DFT results

Tl2MnVBr6 (space group P21/c)
functional: r²SCAN+U+rVV10
m*_DOS,e: 0.92 m₀
minimum CB to CB+1 separation ΔE_min around the CBM: 0.00 eV
electron effective mass in the lightest direction: 0.87 m₀
effective electron mass mn* in the direction of largest mass: 1.10 m₀
interband spacing to the next-higher band at the electron band edge: 0.58 eV
DOS effective mass md* for holes: 7.33 m₀

Sc2Sn3S7 (space group C2/m)
functional: r²SCAN+rVV10
m*_DOS,e: 0.72 m₀
electron effective mass in the lightest direction: 0.36 m₀
effective electron mass mn* in the direction of largest mass: 0.57 m₀
interband spacing to the next-higher band at the electron band edge: 1.21 eV
DOS effective mass md* for holes: 2.35 m₀
minimum eigenvalue of the hole effective-mass tensor: 1.50 m₀

ilmenite-type NiMnO3 (space group R-3)
functional: r²SCAN+rVV10
m*_DOS,e: 6.47 m₀
electron effective mass in the lightest direction: 2.36 m₀
effective electron mass mn* in the direction of largest mass: 3.54 m₀
interband spacing to the next-higher band at the electron band edge: 0.24 eV
DOS effective mass md* for holes: 15.25 m₀
minimum eigenvalue of the hole effective-mass tensor: 6.20 m₀

trigonal Cd₂CaSb₂ (space group P-3m1, trigonal)
functional: r²SCAN+rVV10
m*_DOS,e: 0.37 m₀
electron effective mass in the lightest direction: 0.11 m₀
effective electron mass mn* in the direction of largest mass: 1.11 m₀
interband spacing to the next-higher band at the electron band edge: 1.21 eV
DOS effective mass md* for holes: 0.56 m₀
minimum eigenvalue of the hole effective-mass tensor: 0.25 m₀

rhombohedral In₂MgSe₄ (space group R-3m, rhombohedral)
functional: DFT-r2SCAN
m*_DOS,e: 0.15 m₀
electron effective mass in the lightest direction: 0.14 m₀
effective electron mass mn* in the direction of largest mass: 0.19 m₀
interband spacing to the next-higher band at the electron band edge: 1.06 eV
DOS effective mass md* for holes: 8.11 m₀
minimum eigenvalue of the hole effective-mass tensor: 1.69 m₀

trigonal HfAlGaS₅ (space group P-3m1, trigonal)
functional: r²SCAN+rVV10
m*_DOS,e: 1.79 m₀
electron effective mass in the lightest direction: 0.36 m₀
interband spacing to the next-higher band at the electron band edge: 0.17 eV
DOS effective mass md* for holes: 1.04 m₀
minimum eigenvalue of the hole effective-mass tensor: 0.36 m₀
splitting between the top two valence bands at the VBM: 0.00 eV

PbIn2Se4 (space group Cccm)
functional: r²SCAN+rVV10
m*_DOS,e: 1.30 m₀
electron effective mass in the lightest direction: 0.39 m₀
effective electron mass mn* in the direction of largest mass: 0.76 m₀
interband spacing to the next-higher band at the electron band edge: 0.95 eV
DOS effective mass md* for holes: 2.01 m₀
minimum eigenvalue of the hole effective-mass tensor: 0.79 m₀

zinc-blende ZnS (space group F-43m, cubic)
functional: DFT-r2SCAN
m*_DOS,e: 0.196 m₀
electron effective mass in the lightest direction: 0.202 m₀
effective electron mass mn* in the direction of largest mass: 0.202 m₀
interband spacing to the next-higher band at the electron band edge: 4.27 eV
DOS effective mass md* for holes: 2.269 m₀
minimum eigenvalue of the hole effective-mass tensor: 0.775 m₀
expt.: electron mass = 0.3 m_e (zincblende, 298 K), hole mass = 0.59 m_e (zincblende, 300 K)

double perovskite TaAlSr₂O₆
functional: r²SCAN+rVV10
m*_DOS,e: 2.53 m₀
electron effective mass in the lightest direction: 0.98 m₀
effective electron mass mn* in the direction of largest mass: 0.98 m₀
interband spacing to the next-higher band at the electron band edge: 0.00 eV
DOS effective mass md* for holes: 5.05 m₀
minimum eigenvalue of the hole effective-mass tensor: 1.78 m₀

α-GeTe (space group R3m)
functional: r²SCAN+rVV10
m*_DOS,e: 0.61 m₀
electron effective mass in the lightest direction: 0.09 m₀
effective electron mass mn* in the direction of largest mass: 0.32 m₀
interband spacing to the next-higher band at the electron band edge: 0.29 eV
DOS effective mass md* for holes: 0.86 m₀
minimum eigenvalue of the hole effective-mass tensor: 0.15 m₀
expt.: hole mass = 0.3 m_e (2e+20 carriers per cm³, density-of-states)

zinc-blende MgS
functional: r²SCAN+rVV10
m*_DOS,e: 0.28 m₀
electron effective mass in the lightest direction: 0.29 m₀
effective electron mass mn* in the direction of largest mass: 0.29 m₀
interband spacing to the next-higher band at the electron band edge: 4.46 eV
DOS effective mass md* for holes: 6.18 m₀
minimum eigenvalue of the hole effective-mass tensor: 1.56 m₀

BaSe2 (space group I4/mcm)
functional: r²SCAN+rVV10
m*_DOS,e: 1.49 m₀
electron effective mass in the lightest direction: 0.36 m₀
effective electron mass mn* in the direction of largest mass: 1.18 m₀
interband spacing to the next-higher band at the electron band edge: 0.85 eV
DOS effective mass md* for holes: 0.70 m₀
minimum eigenvalue of the hole effective-mass tensor: 0.39 m₀

hexagonal Na₂O₂ (space group P-62m, hexagonal)
functional: DFT-r2SCAN
m*_DOS,e: 0.85 m₀
electron effective mass in the lightest direction: 0.40 m₀
effective electron mass mn* in the direction of largest mass: 1.29 m₀
interband spacing to the next-higher band at the electron band edge: 0.62 eV
DOS effective mass md* for holes: 5.84 m₀
minimum eigenvalue of the hole effective-mass tensor: 2.17 m₀

rhombohedral Cd₂P₂Se₆ (space group R-3, rhombohedral)
functional: r²SCAN+rVV10
m*_DOS,e: 0.28 m₀
electron effective mass in the lightest direction: 0.16 m₀
effective electron mass mn* in the direction of largest mass: 0.90 m₀
interband spacing to the next-higher band at the electron band edge: 0.90 eV
DOS effective mass md* for holes: 3.85 m₀
minimum eigenvalue of the hole effective-mass tensor: 0.62 m₀

orthorhombic YLaO₂Te (space group Cmcm, orthorhombic)
functional: DFT-r2SCAN
m*_DOS,e: 5.09 m₀
electron effective mass in the lightest direction: 2.57 m₀
effective electron mass mn* in the direction of largest mass: 8.01 m₀
interband spacing to the next-higher band at the electron band edge: 0.23 eV
DOS effective mass md* for holes: 2.94 m₀
minimum eigenvalue of the hole effective-mass tensor: 0.39 m₀

cubic PtGeSe (space group P2₁3, cubic)
functional: r²SCAN+rVV10
m*_DOS,e: 2.43 m₀
electron effective mass in the lightest direction: 0.67 m₀
effective electron mass mn* in the direction of largest mass: 0.67 m₀
interband spacing to the next-higher band at the electron band edge: 0.13 eV
DOS effective mass md* for holes: 1.75 m₀
minimum eigenvalue of the hole effective-mass tensor: 0.30 m₀

beta-V₂O₅
functional: r²SCAN+rVV10
m*_DOS,e: 2.61 m₀
electron effective mass in the lightest direction: 0.55 m₀
interband spacing to the next-higher band at the electron band edge: 0.15 eV
DOS effective mass md* for holes: 5.16 m₀
minimum eigenvalue of the hole effective-mass tensor: 2.54 m₀
highest hole effective mass in any crystal direction: 5.14 m₀

GaSe (space group C2/m)
functional: r²SCAN+rVV10
m*_DOS,e: 0.25 m₀
electron effective mass in the lightest direction: 0.18 m₀
effective electron mass mn* in the direction of largest mass: 0.40 m₀
interband spacing to the next-higher band at the electron band edge: 0.53 eV
DOS effective mass md* for holes: 1.39 m₀
minimum eigenvalue of the hole effective-mass tensor: 0.35 m₀
expt.: GaSe (phase not stated): electron mass = 0.3 m_e (along c, direct-gap conduction band minimum), hole mass = 0.5 m_e (density-of-states, approximate value, p-type, Hall constant)

Zn2GeO4 (space group I-42d)
functional: DFT-r2SCAN
m*_DOS,e: 0.28 m₀
electron effective mass in the lightest direction: 0.28 m₀
effective electron mass mn* in the direction of largest mass: 0.29 m₀
interband spacing to the next-higher band at the electron band edge: 3.40 eV
DOS effective mass md* for holes: 15.43 m₀
minimum eigenvalue of the hole effective-mass tensor: 4.71 m₀

triclinic ordered Sr₀.₅Ca₀.₅TeO₃ (space group P-1, triclinic)
functional: DFT-r2SCAN
m*_DOS,e: 2.08 m₀
electron effective mass in the lightest direction: 0.83 m₀
effective electron mass mn* in the direction of largest mass: 3.38 m₀
interband spacing to the next-higher band at the electron band edge: 0.20 eV
DOS effective mass md* for holes: 7.03 m₀
minimum eigenvalue of the hole effective-mass tensor: 2.20 m₀

rhombohedral AlInO₃ (space group R-3, rhombohedral)
functional: DFT-r2SCAN
m*_DOS,e: 0.31 m₀
electron effective mass in the lightest direction: 0.28 m₀
effective electron mass mn* in the direction of largest mass: 0.33 m₀
interband spacing to the next-higher band at the electron band edge: 3.24 eV
DOS effective mass md* for holes: 10.19 m₀
minimum eigenvalue of the hole effective-mass tensor: 1.98 m₀

hexagonal Be₃RaO₄ (space group P-62c, hexagonal)
functional: DFT-r2SCAN
m*_DOS,e: 0.43 m₀
electron effective mass in the lightest direction: 0.38 m₀
effective electron mass mn* in the direction of largest mass: 0.57 m₀
interband spacing to the next-higher band at the electron band edge: 0.46 eV
DOS effective mass md* for holes: 2.33 m₀
minimum eigenvalue of the hole effective-mass tensor: 1.18 m₀

SnICl (space group Pnma)
functional: r²SCAN+rVV10
m*_DOS,e: 1.432 m₀
electron effective mass in the lightest direction: 0.25 m₀
effective electron mass mn* in the direction of largest mass: 2.71 m₀
interband spacing to the next-higher band at the electron band edge: 0.03 eV
DOS effective mass md* for holes: 3.866 m₀
minimum eigenvalue of the hole effective-mass tensor: 0.688 m₀

Tl4V2O7 (space group P-3m1)
functional: r²SCAN+rVV10
m*_DOS,e: 3.66 m₀
electron effective mass in the lightest direction: 1.25 m₀
effective electron mass mn* in the direction of largest mass: 9.80 m₀
interband spacing to the next-higher band at the electron band edge: 0.00 eV
DOS effective mass md* for holes: 0.69 m₀
minimum eigenvalue of the hole effective-mass tensor: 0.55 m₀